Crystal, Space group, Method, Remark, Result
CoRh3O6, R-3m, r2SCAN+U, the magnetic order is undecided, total magnetic moment 3.53 μB/formula unit
Cd4Ag3F12, Im-3, DFT (r2SCAN), -, total magnetic moment 1.00 μB per formula unit
RbBeUS4, P21/m, DFT (r2SCAN), -, total magnetic moment per formula unit 0.00 μB
AuCu2Ge, P63/mmc, DFT (r2SCAN), -, M_tot per f.u. 0.00 μB